According to rev-vdW-DF2, AlB2-type HfB$_{2}$ (+3% uniaxial strain along [11-20], other dimensions held) has a lowest zone-center optical phonon frequency (negative if imaginary) of 422.1 cm-1.
At the r2SCAN level, ZnRuBa$_{2}$O$_{6}$ in Fm$\bar{3}$m (+2% uniaxial strain along [111], other dimensions held) (remark: not the ground state) shows a lowest zone-center optical phonon frequency (negative if imaginary) of 111.4 cm-1.
At the PBEsol level, CdSb$_{2}$ in P4$_{3}$2$_{1}$2 shows a lowest zone-center optical phonon frequency (negative if imaginary) of 20.75 cm-1.
According to MACE-MPA-0 (machine-learned potential), PbTa$_{2}$ in I4/mmm (-1.2% biaxial strain in the (110) plane) has a lowest zone-center optical phonon frequency (negative if imaginary) of 104.5 cm-1.
At the r2SCAN level, Al4N2PAs in I-4 shows a lowest zone-center optical phonon frequency (negative if imaginary) of 170.2 cm-1, a lattice thermal conductivity at 300 K, averaged over x, y and z of 45.02 W/m·K, a phonon thermal conductivity perpendicular to the c-axis at 300 K of 46.82 W/m·K, a c-axis lattice thermal conductivity at 300 K of 41.41 W/m·K and a κ$_{l}$,avg (300 K, no isotope scattering) of 45.02 W/m·K.
At the WC level, Li$_{3}$Ca$_{2}$ in P$\bar{3}$m1 shows a lowest zone-center optical phonon frequency (negative if imaginary) of 93.88 cm-1.
At the PET-MAD-S 1.6 (machine-learned potential) level, ordered Mg$_{0.2}$Zn$_{0.8}$Se in I$\bar{4}$m2 shows a lowest zone-center optical phonon frequency (negative if imaginary) of 49.47 cm-1.
At the PBEsol level, wurtzite ZnO (+3% shear strain between [0001] and [11-20]) shows a lowest zone-center optical phonon frequency (negative if imaginary) of 93.36 cm-1, a lattice thermal conductivity at 300 K, averaged over x, y and z of 46.54 W/m·K, a phonon thermal conductivity perpendicular to the c-axis at 300 K of 44.49 W/m·K, a c-axis lattice thermal conductivity at 300 K of 50.63 W/m·K and a κ$_{l}$,avg (300 K, no isotope scattering) of 51.71 W/m·K. In experiments on unstrained ZnO (P63mc), the thermal conductivity is 54 W/(m K) (single crystal, along c, 300 K). In experiments on unstrained ZnO (wurtzite, P63mc), the thermal conductivity is 60 W/(m K) (300 K) and the thermal conductivity is 60 W/(m K) (in the basal plane).
According to r2SCAN, Bi$_{2}$Sc$_{3}$Se in Immm has a lowest zone-center optical phonon frequency (negative if imaginary) of 52.42 cm-1.
According to r2SCAN, CdBaB$_{2}$O$_{5}$ in C2 (on the lattice of BaMgB2O5) has a lowest zone-center optical phonon frequency (negative if imaginary) of 34.30 cm-1, a direction-averaged optical dielectric constant of 3.062 and a directionally averaged long-wavelength refractive index of 1.750.
According to PBEsol, InBa$_{2}$PO$_{6}$ in Fm$\bar{3}$m (+1.5% biaxial strain in the (001) plane) has a lowest zone-center optical phonon frequency (negative if imaginary) of 123.4 cm-1.
At the MACE-MPA-0 (machine-learned potential) level, CuLi$_{2}$RbS$_{2}$ in I4/mmm shows a lowest zone-center optical phonon frequency (negative if imaginary) of -29.48 cm-1.
According to PET-OMat-S (machine-learned potential), ordered Mg$_{0.5}$Hg$_{0.5}$Te in I$\bar{4}$2d has a lowest zone-center optical phonon frequency (negative if imaginary) of 26.75 cm-1, a lattice thermal conductivity at 300 K, averaged over x, y and z of 1.106 W/m·K, a phonon thermal conductivity perpendicular to the c-axis at 300 K of 1.135 W/m·K, a c-axis lattice thermal conductivity at 300 K of 1.047 W/m·K and a κ$_{l}$,avg (300 K, no isotope scattering) of 1.114 W/m·K.
According to PBEsol, MnVCaP$_{2}$ in I$\bar{4}$m2 has a lowest zone-center optical phonon frequency (negative if imaginary) of 160.3 cm-1.
According to MACE-MPA-0+D3(BJ) (machine-learned potential), ordered Li$_{2}$SnSe$_{1.5}$S$_{0.5}$Te in P1 has a lowest zone-center optical phonon frequency (negative if imaginary) of 31.87 cm-1.
According to PET-OMat-S (machine-learned potential), AlB4Sb5 in R3m has a lowest zone-center optical phonon frequency (negative if imaginary) of 45.62 cm-1.
At the SevenNet-l3i5 (machine-learned potential) level, Ni$_{4}$Rh$_{3}$ in I4/mmm shows a lowest zone-center optical phonon frequency (negative if imaginary) of 82.16 cm-1.
According to EAM (force field), Au$_{2}$Cu in C2/m has a lowest zone-center optical phonon frequency (negative if imaginary) of 63.62 cm-1.
According to PET-OMat-S (machine-learned potential), Sn$_{2}$CGe in P$\bar{4}$m2 has a lowest zone-center optical phonon frequency (negative if imaginary) of 41.45 cm-1.
At the HSE06 level, Pt$_{2}$BaBAs in I4mm shows a lowest zone-center optical phonon frequency (negative if imaginary) of 25.63 cm-1.
At the PBEsol level, Ga2BP3 in Cmc21 (+1.5% uniaxial strain along [010]) shows a lowest zone-center optical phonon frequency (negative if imaginary) of 93.83 cm-1.
At the r2SCAN level, Hf2GaC in R-3m (-0.75% uniaxial strain along [11-20]) shows a lowest zone-center optical phonon frequency (negative if imaginary) of 118.1 cm-1.
At the HISS level, Co2AlSi in Fm-3m (+1.6% biaxial strain in the (110) plane) shows a lowest zone-center optical phonon frequency (negative if imaginary) of 250.1 cm-1.
According to PET-OMAD-S (machine-learned potential), InSn$_{2}$Au in P4/mmm has a lowest zone-center optical phonon frequency (negative if imaginary) of -27.47 cm-1.
At the r2SCAN level, SrLa2TiO6 in R-3 shows a lowest zone-center optical phonon frequency (negative if imaginary) of 99.74 cm-1, a direction-averaged optical dielectric constant of 4.620, a directionally averaged long-wavelength refractive index of 2.149 and a birefringence Δn (n$_{e}$ − n$_{o}$) of -0.030.
At the PBEsol level, LaIn2Al in P4/mmm shows a lowest zone-center optical phonon frequency (negative if imaginary) of 76.44 cm-1.
At the PBEsol level, chalcopyrite ZnGeP$_{2}$ (-0.5% biaxial strain in the (110) plane) shows a lowest zone-center optical phonon frequency (negative if imaginary) of 92.28 cm-1.
At the PBEsol level, Ni$_{2}$LaPC in Cmcm (on the lattice of LaNi2PN) shows a lowest zone-center optical phonon frequency (negative if imaginary) of 114.6 cm-1.
According to PBEsol, AgPdMg$_{2}$ in P4/mmm has a lowest zone-center optical phonon frequency (negative if imaginary) of 101.2 cm-1.
At the PBEsol level, W$_{2}$CSi in Pmc2$_{1}$ shows a lowest zone-center optical phonon frequency (negative if imaginary) of 79.22 cm-1.
At the PBEsol level, NaLi2AgI4 in I-42m (-1.5% uniaxial strain along [110]) shows a lowest zone-center optical phonon frequency (negative if imaginary) of 31.64 cm-1, a direction-averaged optical dielectric constant of 3.517 and a directionally averaged long-wavelength refractive index of 1.875.
According to optPBE-vdW, Fr2MoAgCl6 in Fm-3m (on the lattice of Fr2MoAgBr6) has a lowest zone-center optical phonon frequency (negative if imaginary) of -28.39 cm-1.